Calculated properties

Ti6AgGe (P-6m2) by PBEsol → cell volume 127.9 Å³, number of atoms in the cell 8
HfTaW2Ge2 (#99) by vdW-DF-cx → cell volume 99.24 Å³, number of formula units Z 1, volume per atom 16.54 Å³
In4AgAu3As8 (#2) by PET-MAD-S 1.6 (machine-learned potential) (remark: doubtful: it relaxed to a cell whose proportions differ from the given one's by over 8%) → cell volume (Z = 1) 363.1 Å³
Bi3SbSe3Te3 (Cm) by GFN1-xTB (tight binding) → cell volume 556.4 Å³, number of atoms in the cell 20
HfTiSe4 (#10) by LDA → cell volume (6 atoms) 128.4 Å³
K3Ag5F16 (P422) by r2SCAN → cell volume 375.4 Å³, number of formula units Z 1
wurtzite aluminum phosphide by r2SCAN → cell volume (Z = 2) 81.97 Å³
NdTe2 (neodymium ditelluride) (#139) by PBE → cell volume (Z = 4) 375.0 Å³
NiMnS2 (#156) by r2SCAN+rVV10 → cell volume (4 atoms) 69.00 Å³
BaMgPH (P4/nmm) by SCAN+rVV10 → cell volume 174.3 Å³, number of atoms in the cell 8, volume per atom 21.78 Å³
Gd25Rh53 (#187) by r2SCAN → cell volume (78 atoms) 1378 Å³, volume per atom 17.67 Å³
Pd3Zn (#65) by PBEsol → cell volume 113.6 Å³, number of atoms in the cell 8
B1 lanthanum phosphide by MACE-MPA-0 (machine-learned potential) → cell volume (Z = 4) 222.3 Å³
Ag2InGaTe4 (#82) by PBEsol → cell volume 502.3 Å³, number of formula units Z 2
Cd4S2SeTe (#8) by PET-OMat-S+D3(BJ) (machine-learned potential) → cell volume (16 atoms) 452.5 Å³, volume per atom 28.28 Å³
Sn2O (C2) by r2SCAN+rVV10 → cell volume (156 atoms) 3655 Å³